DFT results

compound, space group, case, functional, result
C24H38Si2, P-1, -, r2SCAN+rVV10, energy above hull (E_hull) 80 meV/atom; E_coh 4.56 eV atom⁻¹; mass density 1.19 g/cc
BeCdSn2As4, I-42m, holes, HSE06 + spin-orbit coupling, maximum power factor divided by relaxation time at 300 K with a Seebeck coefficient magnitude of at least 100 μV/K 6.3 ×10¹⁰ W/(m K² s); maximum power factor divided by relaxation time at 600 K with a Seebeck coefficient magnitude of at least 100 μV/K 28 ×10¹⁰ W/(m K² s)
LiLa2TcO6, P21/c, -, r2SCAN meta-GGA, closest Tc–O contact distance 1.93 Å; closest Li–O contact distance 2.08 Å; closest La–O contact distance 2.40 Å
ordered ZrAs0.2P0.8, Immm, -, r2SCAN meta-GGA, N_4d(E_F) of Zr in states/(eV·Zr atom) 0.72; N_4s(E_F) of As in states/(eV·As atom) 0.012; N_4p(E_F) of As in states/(eV·As atom) 0.12; N_3p(E_F) of P in states/(eV·P atom) 0.11
Mg6Pd, Cmcm, -, r2SCAN with the coupling to phonons, "Sommerfeld coefficient γ (r2SCAN, SOC-corrected where applicable) 7.02 mJ/(mol K²)"
Zr5VSb2, I4/mcm, -, r2SCAN meta-GGA, ΔE_f -0.56 eV atom⁻¹
Hf2ZrCo3, Cmmm, -, r2SCAN meta-GGA, N_5d(E_F) of Hf in states/(eV·Hf atom) 0.48; N_4d(E_F) of Zr in states/(eV·Zr atom) 0.62; N_3d(E_F) of Co in states/(eV·Co atom) 0.16
huntite-type YCr3(BO3)4, -, -, r2SCAN+U and HSE06, highest longitudinal-optic (LO) polar mode frequency 1449 cm-1